Calculated properties

BPt₆SiSr₂ in R-3m was studied in r2SCAN meta-GGA, where its energy above hull equals 28 meV/atom, its cohesive energy equals 5.69 eV/atom, its states at Fermi level equals 0.21 per eV per atom, its unenhanced Sommerfeld coefficient equals 5.0 mJ/(mol K²), its density equals 12.73 g/cm³ and its formation energy with spin-orbit coupling equals -0.795 eV/atom.
Al₃Hf₃Pd₂Rh in P-62m was studied in r2SCAN meta-GGA, where its energy above hull equals 21 meV/atom, its cohesive energy equals 5.64 eV/atom, its states at Fermi level equals 0.59 per eV per atom, its unenhanced Sommerfeld coefficient equals 12.51 mJ/(mol K²), its density equals 10 g/cm³ and its formation energy with spin-orbit coupling equals -0.802 eV/atom.
B₆Fe₂Y in Immm was studied in r2SCAN meta-GGA, where its energy above hull equals 34 meV/atom, its cohesive energy equals 6.07 eV/atom, its states at Fermi level equals 0.23 per eV per atom, its unenhanced Sommerfeld coefficient equals 4.86 mJ/(mol K²) and its density equals 5.50 g/cm³.
Within r2SCAN meta-GGA, Ni8Pt2Sb in C2/m is found to have an energy above hull of 55 meV/atom, a cohesive energy of 4.71 eV/atom, a states at Fermi level of 1.17 per eV per atom, an unenhanced Sommerfeld coefficient of 30.4 mJ/(mol K²), a density of 12.13 g/cm³ and a formation energy with spin-orbit coupling of -0.064 eV/atom.